- La2SeF2Cl2 (R-3m), -2.4% uniaxial strain along [1-100]: PET-MAD-S 1.6+D3(BJ) (machine-learned potential) softest optical mode frequency at q = 0 (negative if unstable) 52.73 1/cm
- InGaS₃ (No. 36), -1% uniaxial strain along [100]: r2SCAN+D3(BJ) softest optical mode frequency at q = 0 (negative if unstable) 42.55 1/cm